| Compound | Space group | Theory | Result |
|---|---|---|---|
| sodium cerium selenide (Na5CeSe4) | Immm, No. 71 | r²SCAN+rVV10 | energy above hull 55 meV/atom; cohesive energy 3.56 eV/atom; density 3.41 g/cm³ |
| cesium sodium cerium chloride (CsNaCeCl6) | P-31c, No. 163 | r²SCAN+rVV10 | energy above hull 44 meV/atom; cohesive energy 3.86 eV/atom; density 2.63 g/cm³ |
| silver magnesium oxide (Ag2MgO4) | I41/a, No. 88 | r²SCAN | energy above hull 88 meV/atom; cohesive energy 3.54 eV/atom; density 6.33 g/cm³ |
| sodium thallium calcium fluoride (NaTlCa2F8) | Pmmm, No. 47 | r²SCAN | energy above hull 26 meV/atom; cohesive energy 4.48 eV/atom; density 4.74 g/cm³; formation energy with spin-orbit coupling -3.276 eV/atom |